First-principles data

With r2SCAN meta-GGA, we obtain for Sc6Pd5Al (Cmmm) an absorption cross section per unit volume of a small sphere in water from 400 to 700 nm of 27 μm²/μm³ and an absorption cross section per unit volume of a small sphere in water from 700 to 1350 nm of 7.7 μm²/μm³.
With r2SCAN meta-GGA, we obtain for Ni2Pd2SnSi (#99) an absorption cross section per unit volume of a small sphere in water from 400 to 700 nm of 16 μm²/μm³ and an absorption cross section per unit volume of a small sphere in water from 700 to 1350 nm of 4.4 μm²/μm³.